Calculated properties

| Formula | Space group | Case | Theory | Bulk modulus [GPa] |
|---|---|---|---|---|
| In4Bi2O9 | Pbam | - | r2SCAN | 75 |
| Ti5Si2C3 | R-3m | - | r2SCAN | 185 |
| Cs2W3O12Te | P63 | - | HSEsol | 59 |
| ordered HfS0.5Se0.5Te | Imm2 | - | PBEsol | 40 |
| CrTiC2 | P63/mmc | - | r2SCAN | 259 |
| AlTmGe | Cmcm | - | r2SCAN | 92 |
| Pd6ScCa | P4/mmm | - | r2SCAN | 127 |
| Nb2TaLiNa2O6 | P3m1 | - | r2SCAN | 167 |
| Al4CoLa2Ge2 | I4/mmm | - | r2SCAN | 83 |
| ordered Ba0.75Sr0.25CaSn0.5Si0.5 | Pm | superlattice with 1/1 periodicity | PET-OMat-S (machine-learned potential) | 29 |
| SrAl2O7B2 | R-3c | - | r2SCAN | 103 |
| Lu2Ca2O5 | R-3m | - | r²SCAN+rVV10 | 123 |